r²SCAN+rVV10 predicts that Pnnm Ti2Se(100) on Pca21 HfO2(100) (remark: this method failed a lab check: work of separation) has a work of separation per unit area of 2.17 J/m2. r²SCAN+rVV10 gives Pu2YLi3Te6 [C2/m] a calculated band gap E_g of 0.60 eV. HSE06 predicts that Co2NiO4 [P4122] has a calculated band gap E_g of 0.00 eV. SOGGA11 predicts that AlAg8 [I4/mmm] (fixed Ag8Pb cell) (remark: doubtful) has a density of states within about 0.2 eV of the Fermi energy of 0.349 states/eV per atom. r2SCAN predicts that PdGeAs4 [P21/c] has a formation enthalpy of -0.12 eV atom⁻¹. r2SCAN gives K migration by the interstitial mechanism in C [Fd-3m] (diamond-cubic, charge +1) a 3D migration barrier of 2.43 eV. r2SCAN predicts that a neutral Ir vacancy in AuIrLa3 [Cmcm] (periodic cell with 30 atoms) has a density of states within about 0.4 eV of the Fermi energy of 1.030 states/eV per atom. r2SCAN gives Ag2RuLa5 [Pbam] an average partial charge on lanthanum by Bader partitioning of 1.03 e, an average partial charge on ruthenium by Bader partitioning of -2.05 e and an average partial charge on silver by Bader partitioning of -1.56 e. r²SCAN with HSE06 band edges gives Si on the N site in c-Zr3N4 [I-43d] (remark: further charges may be stable) a zero-phonon line energy E_ZPL for capture of a hole by the defect with charge -1 of 1.18 eV, a lattice relaxation energy for hole capture by the -1 charge state of 0.43 eV, a mean phonon energy of the q → q + 1 hole-capture transition with q = -1 of 37 meV, a lower limit of the Huang-Rhys parameter for hole capture at q = -1 of 11.6, a ΔE_b (classical, nonradiative hole capture, q = -1) of 0.33 eV and an emission peak energy for radiative hole capture in charge state -1 of 0.75 eV. r2SCAN predicts that Zn2Ag4MgSr [R-3m] has a CIE L* of 92, a CIELAB a* of -8, a CIE b* of 24 and a CIELAB chroma C* of 26. r2SCAN gives Al5PdFe4 [P4/mmm] a magnetic moment per atom of 0.00 μB per atom. r2SCAN gives La3IrSi2 [Pnma] a N(E_F) of 0.32 per eV per atom.